{"formula": "cubic boron arsenide", "sg": "F-43m", "case": "antisite As on the B sublattice complexed with antisite As on the B sublattice", "xc": "HSE06", "remark": "another spin is within 0.1 eV", "net spin moment (charge +2) [μB]": 0}
{"formula": "ferroelectric orthorhombic hafnia", "case": "Y-for-Hf substitution complexed with a N-for-O substitution", "xc": "HSE06", "remark": "N_O–Y_Hf(+4) has rearranged away from the named sites; N_O–Y_Hf(+4) may not be converged", "net spin moment (charge +4) [μB]": 0}
{"formula": "bixbyite scandia", "case": "vacancy on the Sc sublattice", "xc": "HSE06", "remark": "the host may rearrange around v_Sc(+2); a lower state of v_Sc(+2) may be missing; another spin is within 0.1 eV", "net spin moment (charge +2) [μB]": 1}
{"formula": "2H-molybdenum disulphide", "sg": "P6_3/mmc", "case": "Se-for-S substitution complexed with a F-for-S substitution", "xc": "HSE06", "net spin moment (charge +1) [μB]": 0}